Calculated properties

Sr₇CaMn₃Ti₅O₂₄ [No. 8] / r2SCAN+U / effective mass of electrons 0.54 mₑ
Ag₂AlGeS₄ [No. 82] / DFT (r2SCAN) / effective mass of electrons 2.30 mₑ
K2PtTeSe [Imm2] / r2SCAN+rVV10 / effective mass of electrons 0.48 mₑ
Y₂MnZrS₆ [No. 146] / DFT (PBEsol) / effective mass of electrons 1.17 mₑ
CsTiSnCl₆ [No. 5] / r2SCAN+U+rVV10 / effective mass of electrons 10.00 mₑ
CsSrMnI₆ [No. 1] / r2SCAN+U+rVV10 / effective mass of electrons 25.00 mₑ
NaCrHf₂F₁₁ [No. 2] / r2SCAN+U / effective mass of electrons 50.00 mₑ
Na₂DyIO₆ [No. 14] / DFT (r2SCAN) / effective mass of electrons 0.70 mₑ
LuY₁₅O₂₄ [No. 5] / DFT (r2SCAN) / effective mass of electrons 0.57 mₑ
MnSb2F8 [C2/m] / r2SCAN+U+rVV10 / effective mass of electrons 1.10 mₑ
C₉H₆OS [No. 7] / r2SCAN+rVV10 / effective mass of electrons 6.00 mₑ
ordered Mg₀.₅Cd₀.₅S₀.₂₅Se₀.₅Te₀.₂₅ [No. 38] / OFR2 / effective mass of electrons 0.16 mₑ